When C2F4 in P21/c, no. 14 is calculated with r2SCAN+rVV10 shifted to the HSE06 gap, the static refractive index n(0) is 1.48, the electronic dielectric constant is 2.19, the optical constant n at 589 nm is 1.49, the Δn (long-wavelength limit) is 0.214, the birefringence at 589 nm is 0.231 and the Abbe number Vd is 54.

When MnMoSe4 in P-6m2, no. 187 is calculated with r2SCAN+rVV10 shifted to the HSE06 gap, the static refractive index n(0) is 3.64, the electronic dielectric constant is 13.2, the optical constant n at 589 nm is 4.27, the Δn (long-wavelength limit) is 0.553, the birefringence at 589 nm is 1.016 and the direct absorption edge (α = 1 μm⁻¹) is 1.43 eV.

When LiTlThCl6 in P-31c, no. 163 is calculated with r2SCAN shifted to the HSE06 gap+SOC, the static refractive index n(0) is 1.76, the electronic dielectric constant is 3.09, the optical constant n at 589 nm is 1.79, the Δn (long-wavelength limit) is 0.002, the birefringence at 589 nm is 0.001 and the Abbe number Vd is 35.

When RbTlMnCl4 in P21/m, no. 11 is calculated with r2SCAN+U+rVV10 shifted to the HSE06 gap, the static refractive index n(0) is 1.78, the electronic dielectric constant is 3.16, the optical constant n at 589 nm is 1.81, the Δn (long-wavelength limit) is 0.037, the birefringence at 589 nm is 0.042 and the Abbe number Vd is 31.